Calculated properties

Within DFT-PBE, LaCuAl3 (I4mm) is found to have a cell volume (10 atoms) of 198.0 Å³.
Within DFT-PBE, CsI (F-43m) is found to have a cell volume (8 atoms) of 668.7 Å³.
WC-type hafnium nitride was studied in RPBE, where its cell volume equals 24.68 Å³ and its number of atoms in the cell equals 2.
delafossite ScCuO2 (R-3m) was studied in DFT-PBEsol, where its cell volume (hexagonal axes) equals 151.3 Å³ and its number of formula units Z equals 3.
Within DFT-PBEsol, TiIr4Al3 (P4/mmm) is found to have a cell volume of 110.4 Å³, a number of formula units Z of 1 and a volume per atom of 13.80 Å³.
Na2RuCl6 (R-3) was studied in r²SCAN+rVV10, where its cell volume (hexagonal axes, 27 atoms) equals 624.1 Å³.
Within DFT-PBE, HfMoN2 (P-3m1) is found to have a cell volume (4 atoms) of 44.02 Å³.
Pd6AuAl (P4/mmm) was studied in DFT-r2SCAN, where its cell volume equals 120.2 Å³ and its number of formula units Z equals 1.
Within PBEsol+D4, 2H-gallium antimonide is found to have a cell volume of 111.1 Å³ and a number of formula units Z of 2.
TlMnF3 (Pm-3m) was studied in PET-OMat-S (machine-learned potential), where its cell volume (Z = 1) equals 80.34 Å³.
Within OFR2, Pt5Ga (P2/m) is found to have a cell volume (Z = 1) of 89.43 Å³.
Within r²SCAN+rVV10, NiAs-type palladium monotelluride is found to have a cell volume (4 atoms) of 85.72 Å³.
CsPbICl2 (P4/mmm) was studied in DFT-PBEsol, where its cell volume equals 200.9 Å³ and its number of formula units Z equals 1.
Within optB88-vdW, TiRuCu (I4mm) is found to have a cell volume (6 atoms) of 84.06 Å³.
Within DFT-r2SCAN, ThZr2Co9 (R-3m) is found to have a cell volume (hexagonal axes, Z = 3) of 503.6 Å³.
Sr5B3O9F (Cm) was studied in DFT-PBEsol, where its cell volume equals 525.3 Å³ and its number of formula units Z equals 2.
Within DFT-r2SCAN, LiEuF3 (Pnma) is found to have a cell volume of 236.0 Å³ and a number of formula units Z of 4.
Within r²SCAN+U, MnSO4 (Cmcm) is found to have a cell volume of 291.4 Å³ and a number of atoms in the cell of 24.
Within DFT-r2SCAN, Li2Mn3GaO8 (R-3m) is found to have a cell volume (hexagonal axes, 42 atoms) of 403.8 Å³.
Within DFT-r2SCAN, In2SiO5 (P-1) is found to have a cell volume (32 atoms) of 392.6 Å³.
chromium thiophosphate (CrPS4) (P-1) was studied in r²SCAN+rVV10, where its cell volume (12 atoms) equals 261.4 Å³ and its volume per atom equals 21.78 Å³.
Ru3Rh (Pmm2) was studied in BLYP, where its cell volume (Z = 1) equals 58.24 Å³.
Within r²SCAN+rVV10, arsenopyrite-type RuSbS is found to have a cell volume (12 atoms) of 219.8 Å³.
lithium manganate(V) (Li3MnO4) (Pmn21) was studied in DFT-r2SCAN, where its cell volume equals 165.0 Å³ and its number of atoms in the cell equals 16.
Ba3PtZrSe2S4 (Cc) was studied in DFT-r2SCAN, where its cell volume (Z = 4) equals 1212 Å³.
Within r²SCAN+rVV10, La4Si3 (I-43d) is found to have a cell volume of 806.1 Å³ and a number of atoms in the cell of 28.
MnAs (Pnma) was studied in MACE-MPA-0 (machine-learned potential), where its cell volume equals 117.0 Å³ and its number of formula units Z equals 4.
FeInHf2O6 (P21/c) was studied in r²SCAN+U, where its cell volume equals 517.6 Å³ and its number of atoms in the cell equals 40.
Within DFT-r2SCAN, In2AuBi (F-43m) is found to have a cell volume (16 atoms) of 406.4 Å³ and a volume per atom of 25.40 Å³.
Within r²SCAN+U, ZnCoO2 (R3m) is found to have a cell volume (hexagonal axes, Z = 3) of 142.3 Å³.
LaIrGa2Si (I4mm) was studied in DFT-r2SCAN, where its cell volume equals 194.9 Å³ and its number of atoms in the cell equals 10.
Within rev-vdW-DF2, CsCuO (Cmcm) is found to have a cell volume of 311.4 Å³, a number of formula units Z of 4 and a volume per atom of 25.95 Å³.